Y₂BiO₂ in I4/mmm; r2SCAN meta-GGA; minimum ħω_p over polarizations 0.28 eV; median-to-maximum ratio of the plasma frequencies along the three principal axes 1; integrated solar absorptance A_sol of an optically flat surface 45 %; visible light transmission (VLT) at 10 nm film thickness 95 %; LSPR quality factor −ε′/ε″ (λ = 633 nm) 0.00; power reflection coefficient at 633 nm 65 %